DFT results

With r2SCAN+rVV10, we obtain for BiSnBS4 (space group #4) (at 300 K) a median velocity of phonons carrying heat along the worst-conducting direction of 0.97 km s⁻¹ and a median τph (heat carriers, lowest-κ direction) of 13 ps. With r2SCAN, we obtain for Ni2MnGa (space group #225) a cell volume per atom of 12 Å³ per atom.